Calculated properties

According to DFT (r2SCAN), a (111) slab of FeRu$_{2}$Sn (Fm$\bar{3}$m) (outermost layer Ru, subsurface Fe and, on the other side, outermost layer Sn, subsurface Ru) has a mean surface energy of 2.43 J/m² and a mean tensile surface stress averaged over directions of 3.4 N/m.

At the r2SCAN+D3 level, amorphous Ge$_{27}$Ga$_{6}$Si$_{6}$Te$_{51.2}$Se$_{9.8}$ (remark: a learned potential made the glass) shows a formation energy of -0.050 eV/atom.